r²SCAN with HSE06 band edges gives a vacancy on the Li sublattice in LiNb$_{3}$O$_{8}$ (Cmcm, orthorhombic) (growth conditions most conducive to defect formation) a formation energy with Fermi level at valence band top (charge +2) of 0.58 eV, a formation energy with Fermi level at valence band top (charge 0) of 2.72 eV and a formation energy with Fermi level at valence band top (charge -1) of 3.63 eV.